Calculated properties

According to DFT-r2SCAN, Sr₂PtAlO₆ (R-3m, No. 166) has a computed electronic band gap E_g with SOC included of 0.00 eV.

According to r2SCAN+U, Rb2Pu2F7 (Cmmm) has a computed electronic band gap E_g with SOC included of 0.00 eV.